{"compound": "Ba2SrBi2", "space_group": "Cmc21", "method": "r²SCAN and r²SCAN+rVV10", "ωLO,max [cm⁻¹]": 148}
{"compound": "Ca2Pt2Ge", "space_group": "C2/c, No. 15", "method": "r²SCAN", "dNN(Pt–Ge) [Å]": 2.54, "dNN(Ca–Pt) [Å]": 3.03}